| compound | space group | system | functional | energy cost of spin disorder [meV per spin] | local magnetic moment ratio m_disordered/m_ordered [%] | change in pressure from ordered to disordered local moments [GPa] |
|---|---|---|---|---|---|---|
| LiMgMn3Si8B48 | Pm, #6 | transition: Curie | DFT-r2SCAN | 26 | 100 | 0.0 |